- Pd4Al7In in P-43m: GGA-PBEsol mean linear thermal expansion coefficient at 300 K 10.08 10⁻⁶/K, mean Grüneisen parameter at 300 K 1.591, heat capacity at constant pressure at 300 K 283.6 J/(mol K), entropy at 298.15 K 368.3 J/(mol K)
- Sc4FeAg3 in P4/mmm: r2SCAN meta-GGA energy above hull 50 meV/atom, cohesive energy 3.86 eV/atom, states at Fermi level 0.86 per eV per atom, unenhanced Sommerfeld coefficient 16.16 mJ/(mol K²), density 6.09 g/cm³
- SrLa3Mn4O12 in Im-3m: r²SCAN+U energy above hull 16 meV/atom, states at Fermi level 0.08 per eV per atom, unenhanced Sommerfeld coefficient 3.6 mJ/(mol K²), density 6.49 g/cm³
- Hf2ZnN in R-3m: r2SCAN meta-GGA energy above hull 87 meV/atom, cohesive energy 5.79 eV/atom, states at Fermi level 0.33 per eV per atom, unenhanced Sommerfeld coefficient 3.12 mJ/(mol K²), density 11.78 g/cm³, formation energy with spin-orbit coupling -1.048 eV/atom